Simulation summary

* EuOBr (P4/nmm): r2SCAN+rVV10 solar absorptivity of the opaque material 87 %, T_lum (film thickness 10 nm) 89 %, spectral width of the indefinite-permittivity range 0.00 eV, mean imaginary dielectric constant ε₂ due to interband transitions at wavelengths of 800 to 2500 nm 2.5
* Sb4Se3 (R-3m): r2SCAN+rVV10 solar absorptivity of the opaque material 44 %, T_lum (film thickness 10 nm) 11 %, spectral width of the indefinite-permittivity range 0.00 eV, mean imaginary dielectric constant ε₂ due to interband transitions at wavelengths of 800 to 2500 nm 22
* TiIr2Be (Fm-3m): r2SCAN meta-GGA solar absorptivity of the opaque material 45 %, T_lum (film thickness 10 nm) 13 %, mean imaginary dielectric constant ε₂ due to interband transitions at wavelengths of 800 to 2500 nm 19
* CaLaGa (P63/mmc): r2SCAN meta-GGA solar absorptivity of the opaque material 45 %, T_lum (film thickness 10 nm) 22 %, spectral width of the indefinite-permittivity range 0.00 eV, mean imaginary dielectric constant ε₂ due to interband transitions at wavelengths of 800 to 2500 nm 28